DFT results

Calculations on LaMoO4 (C2/c) with HSE06 yield a max abs(m) in Mo atomic spheres of 0.47 Bohr magnetons.
Calculations on orthorhombic ordered Cd0.5Zn0.5S0.75Se0.25 (Cmm2) with r²SCAN+D3(BJ) yield a computed bandgap of 1.68 eV.
Calculations on C15 Laves phase GdRu2 (Fd-3m) with r2SCAN yield a magnetization of 1.18 T and a spin polarization at the Fermi level of 45 %. As measured, GdRu2 (C14, P63/mmc) has a saturation moment per atom of 2.12 μB.
With r2SCAN, we obtain for rhombohedral FeTi2V3 (R-3m) an enthalpy of formation of -0.07 eV atom⁻¹.
With r2SCAN, we obtain for tetragonal CrMoPd8 (P4/m) (remark: not the ground state) a density of states within about 0.2 eV of the Fermi energy of 0.795 states/eV per atom, a near-EF spin polarization of 16.30 % and a largest atomic spin magnetic moment of 3.462 Bohr magnetons.
With r2SCAN, we obtain for tetragonal Cu2MoPd9 (P4/mmm) a Vzz(Mo) of 1.69 ×10²¹ V/m², a Mo quadrupolar asymmetry parameter ηQ of 0.00, an absolute value of eQV_zz/h at the molybdenum nucleus of 0.897 MHz, a highest Mo NQR frequency of 0.269 MHz, a Vzz(Cu) of 0.65 ×10²¹ V/m² and a Cu quadrupolar asymmetry parameter ηQ of 0.00.
With r²SCAN+rVV10 with HSE06 band edges, we obtain for Ba5Sb4(201) (Cmce) covered by CdSe(110) (F-43m) a valence band offset Ev(film) − Ev(substrate) of -1.59 eV and a conduction band offset Ec(film) − Ec(substrate) of -0.92 eV.
With r2SCAN, we obtain for hexagonal Al3Ti2Zr3 (P63/mcm) a cell volume per atom of 19.2 A^3/atom.
Calculations on Cu2Cr3TaS8 (Pmma) with r2SCAN yield an enthalpy of formation of -0.96 eV atom⁻¹.
Calculations on an a-Ti0.9La0.1O1.95 gate dielectric on GaN with r²SCAN with hybrid band edges (remark: a learned potential made the glass) yield a valence-edge offset (hole barrier) of 0.884 eV.
With r2SCAN, we obtain for tetragonal AgBPd2Pt (P4/mmm) a C_abs/V of a small sphere in water (400–700 nm) of 20 μm²/μm³ and a C_abs/V of a small sphere in water (700–1350 nm) of 3.3 μm²/μm³.
Calculations on rhombohedral Ta2W5 (R-3m) with rMS-RPBEl (remark: doubtful: it includes the strain energy of another functional's geometry) yield an enthalpy of formation of -0.10 eV atom⁻¹.